1. film of MgB7 (001) on Ba2CaWO6 (101): r²SCAN+rVV10 work of separation 1.76 J/m², shortest distance across 1.41 Å, interface dipole 3.33 eV
2. P4mm BaTiO3(110) on P21/c LaTaO4(100): r²SCAN+rVV10 work of separation 1.34 J/m², shortest distance across 2.36 Å, interface dipole 0.262 eV
3. P6422 TaSi2(10-10) on Pnma Ca3AsN(100): r²SCAN+rVV10 (remark: this method failed a lab check: work of separation) work of separation 2.53 J/m²
4. I4/mmm In(101) on P42/mnm Ti2N(210), fit 3: r²SCAN+rVV10 work of separation 2.58 J/m², shortest distance across 2.59 Å, contact potential -0.0641 eV